Simulation summary

We ran r2SCAN on RaWO4 (I41/a) and found that its magnetic moment is 0.00 μB/formula unit.

When MnCoF2Cl2 (Cmmm) is calculated with PBE (remark: another spin order may be lower), the magnetic moment is 2.00 μB/formula unit.

When CaSc$_{2}$Te$_{4}$ (P2/m, no. 10) is calculated with r2SCAN, the magnetic moment is 0.00 μB/formula unit.

We ran PBEsol+SOC on BaSrCo$_{4}$O$_{8}$ (P$\bar{3}$, no. 147) and found that its magnetic moment is 0.01 μB/formula unit.

We ran r2SCAN on MnPd$_{2}$Pt$_{9}$ (P4/mmm, no. 123) (remark: doubtful) and found that its magnetic moment is 4.42 μB/formula unit.

We ran PBE on MnFe$_{2}$Pd$_{3}$ (P4/mmm, no. 123) (remark: doubtful; another spin order may be lower) and found that its magnetic moment is 10.86 μB/formula unit.

We ran mBEEF on TaVGe (P$\bar{6}$2m, no. 189) and found that its magnetic moment is 1.26 μB/formula unit.

We ran r2SCAN on Zr$_{8}$C$_{4}$O$_{3}$ (R$\bar{3}$m, no. 166) and found that its magnetic moment is 0.00 μB/formula unit.

When InBi$_{3}$ (R$\bar{3}$m, no. 166) is calculated with r2SCAN+rVV10, the magnetic moment is 0.00 μB/formula unit.

When CaNiF$_{6}$ (R$\bar{3}$, no. 148) is calculated with r2SCAN, the magnetic moment is 0.00 μB/formula unit.

We ran r2SCAN+rVV10 on Ba$_{3}$WO$_{5}$Cl$_{2}$ (Imm2, no. 44) and found that its magnetic moment is 0.00 μB/formula unit.

We ran TASK on Mg3Pr (Fm-3m) (remark: other calculations of this phase find no net moment) and found that its magnetic moment is 2.49 μB/formula unit.

When TeClF$_{5}$ (P1, no. 1) is calculated with r2SCAN+D4, the magnetic moment is 0.00 μB/formula unit.

When Na2Co5Ge4O14 (P-1) is calculated with r2SCAN (remark: another spin order may be lower), the magnetic moment is 3.0 μB/formula unit.

We ran PBE+U on EuCuAlF$_{6}$ (P$\bar{3}$1c, no. 163) (remark: another spin order may be lower) and found that its magnetic moment is 7.00 μB/formula unit.

When GeMoTe3 (R-3) is calculated with r2SCAN+rVV10 (remark: another spin order may be lower), the magnetic moment is 2.96 μB/formula unit.

We ran r2SCAN on PbSn3Mo4O16 (Pm) and found that its magnetic moment is 0.00 μB/formula unit.

We ran PBE on PbTiB2O6 (Pmn21) and found that its magnetic moment is 0.00 μB/formula unit.

When NiPtF$_{6}$ (R$\bar{3}$, no. 148) is calculated with AM05, the magnetic moment is 2.0 μB/formula unit.

We ran PBE on MoBe$_{2}$C$_{2}$ (P6$_{3}$/mmc, no. 194) and found that its magnetic moment is 0.00 μB/formula unit.

We ran r2SCAN+U on MnAl2SiO6 (C2) and found that its magnetic moment is 0.00 μB/formula unit.

We ran LDA on Gd(NO$_{3}$)(OH)$_{2}$ (P2$_{1}$, no. 4) (remark: in its own antiferromagnetic order) and found that its magnetic moment is 0.00 μB/formula unit.

When W$_{2}$O$_{5}$ (C2/c, no. 15) is calculated with r2SCAN+U, the magnetic moment is 0.00 μB/formula unit.

We ran SOGGA on Ni$_{8}$N (Fm$\bar{3}$m, no. 225) and found that its magnetic moment is 2.35 μB/formula unit.